Computed values

[r²SCAN] ordered Mg0.8Zn0.2Rh (space group #123): worst-axis resistivity scaling figure of merit ρ_0 × λ = 11.0 ×10⁻¹⁶ Ω m²
[r²SCAN] Ti3Si (space group #59): worst-axis resistivity scaling figure of merit ρ_0 × λ = 23.0 ×10⁻¹⁶ Ω m²